Within HSE06, AgMgBi (F-43m) (at 3 GPa) is found to have an electronic DOS in a window of about ±0.2 eV centered on the Fermi energy of 0.158 states/eV per atom and an avg. Fermi velocity v_F of 8.767 10⁵ m/s.
Pd3AgCu2 (P-3m1) was studied in optB88-vdW, where its electronic DOS in a window of about ±0.2 eV centered on the Fermi energy equals 0.497 states/eV per atom.
Within r2SCAN, a film, in (110) orientation, of Ir5CoAl4 (~8 Å thick, outermost Co replaced by Ni) is found to have an electronic DOS in a window of about ±0.2 eV centered on the Fermi energy of 0.548 states/eV per atom, a spin polarization P close to the Fermi level of -9.44 % and a largest local magnetic moment (spin contribution) of 2.220 μB.
A (100) slab of Pd5Au (C2/m) (film 6.8 angstroms in thickness) was studied in HSE06, where its electronic DOS in a window of about ±0.2 eV centered on the Fermi energy equals 1.122 states/eV per atom.
Hf2OCl5 (I4/mmm) (-2% biaxial strain in the (001) plane) was studied in HSE06, where its electronic DOS in a window of about ±0.2 eV centered on the Fermi energy equals 0.227 states/eV per atom.
Ir4Mn (R-3m) was studied in PBEsol (remark: not the ground state), where its electronic DOS in a window of about ±0.2 eV centered on the Fermi energy equals 1.038 states/eV per atom, its spin polarization P close to the Fermi level equals 1.64 % and its largest local magnetic moment (spin contribution) equals 0.939 μB.
Within HSE06, a (110) slab of RuIrO4 (I4_1md) (film 4.5 angstroms in thickness) is found to have an electronic DOS in a window of about ±0.2 eV centered on the Fermi energy of 0.494 states/eV per atom.
HfAu4Hg (C2/m) was studied in GAM, where its electronic DOS in a window of about ±0.2 eV centered on the Fermi energy equals 0.378 states/eV per atom.
Within PBEsol+SOC, Cu4MnSe4 (I-42m) (at 16 GPa) is found to have an electronic DOS in a window of about ±0.2 eV centered on the Fermi energy of 0.314 states/eV per atom, a largest local magnetic moment (spin contribution) of 3.087 μB and a highest atom-resolved orbital moment m_L in absolute value of 0.020 μB.
Within optB86b-vdW, RuCuAl2 (Cm) (with the lattice vectors of NiCuAl2) is found to have an electronic DOS in a window of about ±0.2 eV centered on the Fermi energy of 0.372 states/eV per atom and an avg. Fermi velocity v_F of 4.422 10⁵ m/s.
GaSb (I-4m2) was studied in LDA, where its electronic DOS in a window of about ±0.2 eV centered on the Fermi energy equals 0.404 states/eV per atom and its avg. Fermi velocity v_F equals 11.70 10⁵ m/s.
Fe3CoPdMn (P3m1) (pressure: 20 GPa) was studied in LDA, where its electronic DOS in a window of about ±0.2 eV centered on the Fermi energy equals 1.509 states/eV per atom, its spin polarization P close to the Fermi level equals -3.66 % and its largest local magnetic moment (spin contribution) equals 2.362 μB.
Within HSE12s, TiPdCoGa (F-43m) is found to have an electronic DOS in a window of about ±0.2 eV centered on the Fermi energy of 0.231 states/eV per atom, a spin polarization P close to the Fermi level of 51.36 % and a largest local magnetic moment (spin contribution) of 1.987 μB.
Y2Ir2Cu (Immm) (-4.5% uniaxial strain along [010]) was studied in HLE17, where its electronic DOS in a window of about ±0.2 eV centered on the Fermi energy equals 0.592 states/eV per atom.
KSi (P3m1) was studied in r2SCAN+D4, where its electronic DOS in a window of about ±0.2 eV centered on the Fermi energy equals 0.309 states/eV per atom and its avg. Fermi velocity v_F equals 3.475 10⁵ m/s.
Within vdW-DF3-opt2, Ti2PtNi2 (P4/mbm) is found to have an electronic DOS in a window of about ±0.2 eV centered on the Fermi energy of 0.618 states/eV per atom.
Within BEEF-vdW, ordered Ba0.75Ca0.25 (Pm-3m) is found to have an electronic DOS in a window of about ±0.2 eV centered on the Fermi energy of 1.913 states/eV per atom and an avg. Fermi velocity v_F of 1.850 10⁵ m/s.
Within HSE06, CaAu2Sn7 (I4/mmm) (+2.25% uniaxial strain along [001], other dimensions held) is found to have an electronic DOS in a window of about ±0.2 eV centered on the Fermi energy of 0.397 states/eV per atom.
Mg5Zn (Amm2) was studied in r2SCAN+SOC, where its electronic DOS in a window of about ±0.2 eV centered on the Fermi energy equals 0.306 states/eV per atom.
ScCoNiGe2 (I-4m2) was studied in r2SCAN, where its electronic DOS in a window of about ±0.2 eV centered on the Fermi energy equals 0.471 states/eV per atom, its spin polarization P close to the Fermi level equals 15.77 % and its largest local magnetic moment (spin contribution) equals 1.022 μB.
Within PBEsol+D3(BJ), GaB3N2Sb2 (Imm2) is found to have an electronic DOS in a window of about ±0.2 eV centered on the Fermi energy of 0.206 states/eV per atom.
Within rMS-RPBEl, Hf3Zr2C4N (R3m) (with the lattice vectors of Hf3V2C4N) is found to have an electronic DOS in a window of about ±0.2 eV centered on the Fermi energy of 0.150 states/eV per atom.
Within vdW-DF2, AuAg2Sn4 (C2/m) (+3% biaxial strain parallel to (001)) is found to have an electronic DOS in a window of about ±0.2 eV centered on the Fermi energy of 0.425 states/eV per atom.
A (110) slab of TiPtAu (I4mm) (film 11.8 angstroms in thickness) was studied in LDA, where its electronic DOS in a window of about ±0.2 eV centered on the Fermi energy equals 0.592 states/eV per atom.